Simulation summary

Crystal; Space group; Case; Functional; Remark; Result
BaGdCuTeSe₂; Cmcm; -; HSE06; -; calculated band gap 1.48 eV
P-3m1 Mg3Sb2(0001) on Fd-3m Si(111); -; -; r2SCAN+rVV10 with HSE06 band edges; -; valence offset (film less substrate) 0.473 eV
HfMnAu4; P4/mmm; at 4 GPa; vdW-DF; -; magnetic moment 0.67 μB/atom
CuNiSe₂; Pc; -; r2SCAN + spin-orbit coupling; -; spin magnetisation 0.11 T
Cu₈AuSe₆; R3̄; -; r2SCAN; -; "interband ε2 (3 eV) 9.9; interband ε2 (5 eV) 7.4"
NaPrSe₂; R3̄m; -; HSE06; -; magnetic moment 0.50 μB/atom
Sr₂RuAlO₆; Fm3̄m; -; HSE12s; not the ground state; lowest optical phonon at the zone centre (negative if imaginary) 57.71 cm⁻¹
PtZnGa₂; Cmcm; -; r2SCAN; -; "interband ε2 (3 eV) 18; interband ε2 (5 eV) 7.9"
AgAuZn₃; Pnma; -; r2SCAN; -; "mean Bader basin volume (Ag) 17.5 Å³; mean Bader basin volume (Au) 20.0 Å³; mean Bader basin volume (Zn) 13.7 Å³"
P4/mmm TaRu(101) on P42/mnm MoO2(100); -; -; r2SCAN+rVV10; -; "work of separation 2.59 J/m²; shortest distance across 1.90 Å; contact potential -1.42 eV"
La₂YZrP₄; P2/m; -; r2SCAN; -; "elastic constant (C11) 167 GPa; elastic constant (C12) 47.0 GPa; elastic constant (C13) 64.3 GPa; elastic constant (C22) 165 GPa; elastic constant (C23) 64.5 GPa; elastic constant (C33) 161 GPa"
Fr₃H₂Cl; P3̄m1; -; r2SCAN + spin-orbit coupling; -; "valence spin splitting 0.00 meV; valence spin splitting coefficient α 0.00 eV Å; conduction spin splitting 0.00 meV; conduction spin splitting coefficient α 0.00 eV Å"